We ran DFT-r2SCAN on trigonal RaGaAtO₆ (P312, trigonal) and found that its O 2p orbital occupancy per atom is 5.0 and its occupied O 2p band center relative to the valence band maximum is -1.75 eV.
When tetragonal Pd₅InSe (001) (P4/mmm, tetragonal) (half a plane of Se termination above 2 Pd) is calculated with DFT-r2SCAN, the specific surface energy is 0.77 J/m².
When orthorhombic NbNiRh (Amm2, orthorhombic) is calculated with DFT-r2SCAN, the elastic constant C11 is 372 GPa, the elastic constant C12 is 187 GPa, the elastic constant C13 is 158 GPa, the elastic constant C22 is 244 GPa, the elastic constant C23 is 226 GPa and the elastic constant C33 is 328 GPa.
We ran r2SCAN+rVV10 on orthorhombic Ca₂ZnBi₂ (Ibam, orthorhombic) and found that its EFG tensor eigenvalue V_zz for Ca is -0.61 ×10²¹ V/m², its η_Q(Ca) is 0.26, its Ca NQCC (absolute value) is 0.602 MHz, its highest NQR transition frequency for Ca is 0.128 MHz, its EFG tensor eigenvalue V_zz for Zn is 1.53 ×10²¹ V/m² and its η_Q(Zn) is 0.07.
We ran DFT-r2SCAN on a Sb atom occupying a Te lattice site (site 1 of 3) in trigonal MgCdSTe (P3m1, trigonal) (1 out of 12) and found that its a-axis lattice constant is 4.327 Å, its unit-cell edge length c is 21.37 Å, its average nearest-neighbor distance at the 4-coordinate dopant site is 2.758 Å and its volume change per atom is -0.233 %.
When tetragonal MgZn₂O₃ (I4̄m2, tetragonal) is calculated with TM, the V/N is 11.9 Å³/atom.
We ran DFT-HSE06 on TaV3P2 (I4mm) and found that its lowest optical-branch frequency at the BZ center (negative for an imaginary mode) is 133.0 cm-1.
When Cr on Si's site in zinc-blende GeSi (F-43m) is calculated with r2SCAN with HSE06 band edges (remark: further charges may be stable), the emission bandwidth at 300 K for hole capture by a center of charge -1 is 0.20 eV.
We ran DFT-r2SCAN on hexagonal SrNi₃Ge₂ (P6₃/mmc, hexagonal) and found that its elastic constant C11 is 177 GPa, its elastic constant C12 is 127 GPa, its elastic constant C13 is 43.0 GPa, its elastic constant C33 is 152 GPa and its elastic constant C44 is 42.5 GPa.
We ran DFT-r2SCAN on orthorhombic ordered Cu₃Sn₀.₅Ge₀.₅ (Pmm2, orthorhombic) and found that its color coordinate L* is 79, its colour parameter a* is -3, its b* coordinate in CIELAB colour space is -4 and its colour coordinate C* (CIELAB) is 5.
We ran r2SCAN+rVV10 on TiMoSe2S2 (P3m1) and found that its V/N is 20.2 Å³/atom.
We ran DFT-r2SCAN on tetragonal Y₂Pd₄Ga₃Sn (P4̄m2, tetragonal) and found that its DOS at E_F is 0.52 per eV per atom.
When orthorhombic silver(I) sulfate (Fddd, orthorhombic) is calculated with DFT (LDA), the heat of formation is -1.06 eV atom⁻¹. Experimentally, it has a formation enthalpy of -715 kJ/mol, or -1.06 eV/atom (orthorhombic, 298 K).
We ran MACE-MPA-0 (machine-learned potential) on ScCd3AlO6 (R3m) (at 4 GPa) and found that its lowest optical-branch frequency at the BZ center (negative for an imaginary mode) is 18.25 cm-1.
When tetragonal Hf₂Pt₃Cu (P4mm, tetragonal) is calculated with DFT-r2SCAN, the theoretical E_g^SOC is 0.00 eV.
We ran r2SCAN with HSE06 band edges on a Zr atom occupying a Lu lattice site in triclinic Lu₄Hf₃O₁₂ (P1̄, triclinic) (2i position, fractional coordinates 0.39, 0.7, 0.87) (remark: further charges may be stable) and found that its zero-phonon energy for hole capture at a centre of charge -1 is 5.19 eV, its lattice relaxation energy for hole capture by the -1 charge state is 1.63 eV, its average phonon energy ⟨ħω⟩ for hole trapping at a defect of charge -1 is 42 meV, its classical hole capture barrier (q = -1) is 1.94 eV, its PL peak position for radiative hole capture by the -1 charge state is 3.56 eV and its emission bandwidth at 300 K for hole capture by a center of charge -1 is 0.75 eV.
We ran r2SCAN+rVV10 with HSE06 band edges on a film of cubic perovskite potassium magnesium hydride (110) on α-GaF₃(101̄4) and found that its valence band offset ΔE_v (positive if lower in GaF₃) is 5.10 eV and its conduction band offset ΔE_c (positive if lower in GaF₃) is 0.95 eV.
When orthorhombic La₂CuSi (Amm2, orthorhombic) is calculated with DFT-r2SCAN, the elastic constant C44 is 19.0 GPa, the elastic constant C55 is 18.4 GPa and the elastic constant C66 is 36.5 GPa.
We ran DFT-r2SCAN on triclinic V₂Se₃ (P1, triclinic) and found that its energy above the hull (EAH) is 78 meV atom⁻¹, its energy of cohesion is 4.31 eV atom⁻¹ and its crystallographic density D_x is 5.35 g/cm^3.
We ran r2SCAN+rVV10 on triclinic C₃₄H₃₂CoN₆O₆ (P1̄, triclinic) and found that its net magnetic moment μ is 0.04 Bohr magnetons per atom.
When a-SiC₁₅.₆₆₇ (2.103 g/cm3) is calculated with r2SCAN+rVV10 (remark: a learned potential made the glass), the specific heat capacity in the harmonic approximation at 500 K is 1.23 kJ/(kg K) and the specific heat capacity in the harmonic approximation at 600 K is 1.38 kJ/(kg K).
When orthorhombic CoGe₇ (Pmn2₁, orthorhombic) is calculated with DFT-r2SCAN, the maximum on-site magnetic moment is 1.74 μB, the μ_0M is 0.08 T and the absolute value of the spin polarization at E_F is 30 %.
We ran SevenNet-0 (machine-learned potential) on cubic VCrFeSi (F4̄3m, cubic) and found that its V/N is 11.4 Å³/atom.
When cubic NiAgGaAl (F4̄3m, cubic) is calculated with SevenNet-l3i5 (machine-learned potential), the V/N is 14.3 Å³/atom.
We ran r2SCAN+U+rVV10 shifted to the HSE06 gap on monoclinic manganese tetrafluoride (MnF₄) (P2₁/c, monoclinic) and found that its refractive index n (λ → ∞) is 1.73, its electronic contribution to the dielectric constant is 2.98, its n(589 nm) is 1.76, its long-wavelength birefringence is 0.063, its birefringence at 589 nm is 0.068 and its Abbe value is 29.
We ran DFT-r2SCAN on tetragonal BaCe₂CoS₅ (I4/mcm, tetragonal) (at T = 300 K) and found that its median free path of the heat carriers is 13 nm, its median heat-carrier speed is 2.3 km s⁻¹ and its median relaxation time τ of the heat carriers is 5.7 ps.
We ran r2SCAN+rVV10 on a-Si₂₂.₇Ge₁₀.₇O₆₆.₇ (remark: a learned potential made the glass) and found that its dens. is 2.668 g/cm^3, its Young's modulus E is 58.603 GPa, its mean number of nearest neighbours around a cation is 4.025, its avg. bond length is 1.661 Å and its energy of formation ΔE_f is -2.568 eV atom⁻¹.
When rhombohedral Rb₆GeBr₈ (R3̄, rhombohedral) is calculated with r2SCAN+rVV10, the heat of formation is -1.69 eV atom⁻¹.
When orthorhombic barium indate (Ba₂In₂O₅) (Ima2, orthorhombic) is calculated with Boltzmann equation in r2SCAN, the r2SCAN BTE coherent share of κ_lat at 300 K is 13.35 %, the κ_L,max/κ_L,min at 300 K (r2SCAN, BTE) is 1.12, the lowest directional κ_L at 300 K (r2SCAN, phonon BTE) is 2.63 W/m-K, the mean ratio of phonon line width to phonon frequency at 300 K (DFT-BTE, r2SCAN) is 3.32 % and the orientation-averaged phonon thermal conductivity at 300 K from r²SCAN Boltzmann transport calculations is 2.76 W/m-K.
We ran DFT-HSE06 on cubic Rb₄NaPu₃O₁₂ (Im3̄m, cubic) and found that its theoretical minimum direct band gap is 2.49 eV.
When monoclinic IrPd₂Pt₆ (C2/m, monoclinic) is calculated with DFT-r2SCAN, the heat of formation is 0.03 eV atom⁻¹.
We ran DFT-HSE06 on orthorhombic Ag₂GeSTe₂ (100) (Cmc2₁, orthorhombic) (19.5 Å thick) and found that its surface ionisation energy is 5.38 eV.